DFT results

Task: estimate the PET-OMat-S (machine-learned potential) result for monoclinic AlInGa2P3As [Pm].
Answer: volume of the unit cell 183.2 Å³ and number of formula units Z 1

Task: estimate the PET-OMAD-S (machine-learned potential) result for γ-TiAl [P4/mmm].
Answer: unit cell volume 31.55 Å³ and number of atoms in the cell 2

Task: estimate the SCAN result for tetragonal magnesium yttrium scandium oxide (MgYSc2O) [P4/mmm].
Answer: volume of the unit cell (Z = 1) 97.36 Å³

Task: estimate the r2SCAN meta-GGA result for tetragonal intermetallic Ag6InSn [P4/mmm].
Answer: volume of the unit cell 148.9 Å³ and number of atoms in the cell 8

Q: What does DFT (PBEsol) give for spinel ZnIn2O4?
A: The volume of the conventional unit cell is 713.1 Å³, the number of atoms in the cell is 56 and the volume per atom is 12.73 Å³.

Task: estimate the r2SCAN+D4 result for monoclinic K2HSBr [P2_1/m].
Answer: unit cell volume (10 atoms) 279.3 Å³

Task: estimate the r2SCAN meta-GGA result for tetragonal cesium indium iodide (CsIn4I5) [I4/m].
Answer: cell volume V 918.6 Å³, number of formula units Z 2 and volume per atom 45.93 Å³

Task: estimate the r2SCAN+U result for monoclinic barium iron aluminum oxide (BaFeAlO4) [Pm].
Answer: unit cell volume (14 atoms) 218.1 Å³ and volume per atom 15.58 Å³